Simulation summary

compound & space group & case & method & result \\
\hline
Mg$_6$Bi$_2$PN & Fm$\bar{3}$m, No. 225 & - & r²SCAN & hydrostatic bulk modulus 65.4 GPa \\
pyrite-type GeN2 & Pa-3 & Ge vacancy, in equilibrium with the phases into which the crystal would decompose & r²SCAN with HSE06 band edges & formation energy with Fermi level in mid gap 3.47 eV \\